1. La2Ir4GeAs3 in P-4m2: r2SCAN meta-GGA unscreened Drude ħω_p 3.55 eV, lowest principal unscreened plasma frequency 2.66 eV, lowest-energy plasmon 17.84 eV, solar energy absorption of an opaque layer 50 %, daylight transmission at 10 nm thickness 32 %, spectral width of the hyperbolic regime 0.00 eV
2. ordered Hg0.5Cd0.5Te in P-4m2: r2SCAN+rVV10 shifted to the HSE06 gap calculated energy difference ΔE (absorption onset minus band gap) 0.04 eV, direct optical absorption onset E_onset at 10 μm⁻¹ 2.10 eV, direct optical absorption coefficient α at λ = 589 nm 10 per μm, photovoltaic efficiency limit of a 0.5 μm film from direct optical transitions 22.9 %